1. Mg4AuGa (I422), on the lattice of Mg4CuGa: PBEsol density of states within about 0.2 eV of the Fermi level 0.386 states/eV per atom
2. α-NaFeO2-type SrHfN₂: r2SCAN formation energy -1.67 eV/atom
3. Ag₂InGaTe₄ (I4̄2m, tetragonal), holes in the valence band: HSE06 + SOC highest power factor over relaxation time (with a coefficient of at least 100 microvolt per K, 300 K) 4.4 ×10¹⁰ W/(m K² s), highest power factor over relaxation time (with a coefficient of at least 100 microvolt per K, 600 K) 17 ×10¹⁰ W/(m K² s), highest power factor over relaxation time (with a coefficient of at least 100 microvolt per K, 900 K) 37 ×10¹⁰ W/(m K² s)
4. TiTa2Ru (F-43m), at 9 GPa: PBEsol calculated band gap 0.00 eV
5. C₁₂H₄I₄Se₂S₄ (P1̄, triclinic): LDA volume 15.8 Å³/atom
6. spinel Er₂MgSe₄, erbium interstitial: r²SCAN+rVV10 with HSE06 band edges (remark: further charges may be stable) unpaired electrons outside 4f shells (charge +3) 0.00, unpaired electrons outside 4f shells (charge +2) 1
7. Na₄Mg₅Al₂SiP₈ (P1, triclinic): HSEsol formation energy -0.67 eV/atom
8. SrRh2B2 (Fddd): r2SCAN bulk modulus 152 GPa
9. cobalt digermanide (Cmce, orthorhombic), +3% biaxial strain in the (100) plane: r2SCAN lowest optical phonon at the zone centre (negative if imaginary) 107.8 cm⁻¹
10. Co₂CuIn₄ (C2/m, monoclinic): r2SCAN density 8.353 g/cm³, mean distance to the nearest neighbour 2.637 Å, lattice constant a 10.97 Å, lattice constant b 3.099 Å, lattice constant c 7.496 Å, β of the conventional cell 91.27 °
11. La₂SeSF₂ (P4mm, tetragonal): r2SCAN electrons per atom (filled shells, La 5d) 1.4, band centre from the valence band top (filled shells, La 5d) -3.35 eV, electrons per atom (filled shells, La 4f) 0.2, band centre from the valence band top (filled shells, La 4f) -2.09 eV, electrons per atom (filled shells, Se 4p) 4.5, band centre from the valence band top (filled shells, Se 4p) -1.39 eV
12. Pu2ZnGa3 (P63/mmc): r2SCAN width of the hyperbolic range of photon energy 0.00 eV, chroma C* 4, lightness L* 80, redness a* 0.00, yellowness b* 4, least plasma energy over polarisations 3.54 eV
13. Sc₂InPuO₈ (Cmmm, orthorhombic): r2SCAN magnetic moment 0.00 μB/atom
14. strontium dioxide (Immm, orthorhombic): r2SCAN hole mass (along a) 1.2 m_e, hole mass (along b) 1.2 m_e, hole mass (along c) 3.2 m_e
15. Ge2Si2O7 (C2/c), partner: Ag(001): r²SCAN+rVV10 work of adhesion to Ag(001) by r2SCAN+rVV10 1.85 J/m², wetting ratio with Ag(001) by r2SCAN+rVV10 0.72, energy of the interface with Ag(001) by r2SCAN+rVV10 0.86 J/m²
16. Ba₄Mn₄SbO₃(PO₄)(P₂O₇)₃ (P1, triclinic): r²SCAN+U calculated band gap with spin-orbit coupling 2.66 eV
17. MgPdPt2O6 (Cmmm), Pt vacancy, in equilibrium with the phases into which the crystal would decompose: r²SCAN with HSE06 band edges formation energy with Fermi level at valence band top (charge -2) 7.04 eV, formation energy with Fermi level at valence band top (charge -3) 8.48 eV, formation energy with Fermi level at valence band top (charge -4) 10.20 eV
18. Ba4Rh3NbO12 (R-3m): r2SCAN colour CIELAB (L*) 51, colour CIELAB (a*) -1, colour CIELAB (b*) -6, colour CIELAB (C*) 6
19. N-ended MoN(112̄0) with a Rh(111) overlayer: r²SCAN+rVV10 work of separation 2.53 J/m², work of adhesion (at most twice the metal's surface energy) 2.53 J/m², contact angle 93.1 degrees, spacing 0.993 Å
20. CsIrS2 (R-3m): LDA calculated smallest direct gap 1.250 eV
21. Si(001) contacted by Ru₂Si, with interfacial Ti: r²SCAN with HSE06 band edges (remark: this method failed its lab check) electron barrier 0.72 eV, hole barrier 0.40 eV
22. Pt₆AlSi₂ (P6̄2m, hexagonal): r2SCAN formation energy -0.69 eV/atom
23. NiIr₂O₆ (P321, trigonal): r²SCAN+U (remark: metallic, and in good metals electrons carry most of the heat) bulk over shear modulus 2.08, longitudinal sound speed 6.31 km/s, transverse sound speed 3.41 km/s, mean sound speed 3.81 km/s, Debye temperature 525 K, minimum lattice thermal conductivity 1.6 W/(m K)
24. Ac₃PN₅ (I4/mcm, tetragonal): r2SCAN magnetic moment 0.11 μB/atom
25. YAuZnGa₂ (I4̄m2, tetragonal): r2SCAN states at Fermi level with spin-orbit coupling 0.33 per eV per atom
26. Li3Ca2PtO6 (C2/m): r2SCAN magnetisation 0.087 T, spin polarisation at Fermi level -97 %
27. BaAgSeF (P4/nmm, tetragonal): HSE06 calculated band gap 2.27 eV
28. Sr₄BiSe₂ (Cmcm, orthorhombic): r²SCAN+rVV10 energy above hull 66 meV/atom, cohesive energy 3.96 eV/atom, density 4.83 g/cm³, formation energy with spin-orbit coupling -1.708 eV/atom
29. KFeBr₃ (Pnma, orthorhombic): r²SCAN+U+rVV10 elastic constant (C11) 32.4 GPa, elastic constant (C12) 18.3 GPa, elastic constant (C13) 19.0 GPa, elastic constant (C22) 49.3 GPa, elastic constant (C23) 15.9 GPa, elastic constant (C33) 41.7 GPa
30. amorphous SiTe (atomic ratio Si:Te = 26:74): r²SCAN+rVV10 (remark: a learned potential made the glass) density 4.705 g/cm³, Young's modulus 17.817 GPa, mean coordination 2.550, mean bond length 2.589 Å, formation energy 0.038 eV/atom
31. Al2PAs (Pmn21), +2.4% uniaxial strain along [010]: OFR2 hole mass (harmonic mean over directions) 0.390 m_e
32. TaNb2W4Mo (R-3m): HSE06 calculated band gap 0.00 eV